Computed values

Formula & Space group & Functional & Remark & Result \\
\hline
MgPtSi & P-62m & r2SCAN & - & total spin moment 0.00 μB/formula unit \\
cerium monoxide & Fm-3m & r2SCAN & the magnetic order is undecided & net moment per formula unit 0.00 μB \\
U2Pd2Sn & P4/mbm & r2SCAN & other calculations of this phase find no net moment & M_tot per f.u. 5.06 Bohr magnetons \\
Zr6AlTe2 & P-62m & PBEsol & - & net moment 0.00 μB/formula unit \\
phosphonitrilic chloride & P41 & rev-vdW-DF2 & - & magnetic moment 0.00 μB per formula unit \\
RbMo3O6 & P21/m & r2SCAN & - & total magnetic moment 0.00 μB per formula unit \\
vanadium pentasulfide & Cmmm & PBE & another spin order may be lower & net moment 0.84 μB/formula unit \\
In3VF6 & P1 & r²SCAN+U & the magnetic order is undecided & magnetic moment 2.0 μB/formula unit \\
Rb3SbTe4 & I-43m & r2SCAN & - & magnetic moment 0.00 μB/formula unit \\
Ti2CoAl5 & P4/mmm & LDA & doubtful: the smearing may have much effect on the result & total spin moment per formula unit 0.00 μB \\
NbMnAl & P-62m & r2SCAN & - & total magnetic moment per formula unit 2.5 μB \\
Cu3AsSe2S2 & C2 & r2SCAN & - & net moment per formula unit 0.00 μB \\
Ba3Ca2Bi3 & P63/mcm & r²SCAN+rVV10 & - & net moment per formula unit 1.00 μB \\
Ta2ZnC & P63/mmc & PBEsol & - & total spin moment 0.00 μB/formula unit \\
LaAg6Cd5 & I41/a & r2SCAN & - & net moment 0.00 μB/formula unit \\
Ba4CoTa2NbO12 & R-3m & r2SCAN & the magnetic order is undecided & net magnetic moment 0.00 μB per formula unit \\
Cu9Se8 & R3m & r²SCAN+rVV10 & - & magnetic moment 0.00 μB/formula unit \\
skutterudite rhodium triarsenide & - & r2SCAN & - & net moment per formula unit 0.00 μB \\
ZnBe2Te3 & Imm2 & r²SCAN+rVV10 & - & net moment per formula unit 0.00 μB \\
KNbWO6 & Ima2 & r2SCAN & - & total magnetic moment 0.00 μB per formula unit \\
BeGaAsTe & I212121 & r2SCAN & - & net magnetic moment 0.00 μB per formula unit \\
InAlN2 & Pmc21 & HSE06 & - & magnetic moment 0.00 μB/formula unit \\
CrTaTe4 & Cmmm & PBE & another spin order may be lower & M_tot per f.u. 2.75 Bohr magnetons \\
GdOs2CP & Cmcm & r2SCAN & - & magnetic moment 0.00 μB per formula unit \\
LaV2Cu2 & P-3m1 & r2SCAN & the magnetic order is undecided & magnetic moment 0.36 μB/formula unit \\
LiSmSe2 & R-3m & mBEEF & other calculations of this phase find no net moment & magnetic moment 5.0 μB per formula unit \\
La4Sn2BrCl3 & P-3m1 & r²SCAN+rVV10 & - & total spin moment 0.00 μB per formula unit \\
tapiolite-(Mn) (manganese tantalate) & - & r2SCAN & - & magnetic moment per formula unit 0.00 μB \\
Nowotny–Juza lithium zinc phosphide & - & vdW-DF3-opt2 & - & total magnetic moment per formula unit 0.00 μB \\
Ca(OH)2 & P-3m1 & HSE06+D3 & - & total magnetic moment 0.00 μB per formula unit \\
MnNi2Pd2Cu3 & P4mm & PBEsol & another spin order may be lower & net magnetic moment 3.86 μB/formula unit \\
SrCo3 & R-3m & HSE12s & another spin order may be lower & magnetic moment per formula unit 5.82 μB \\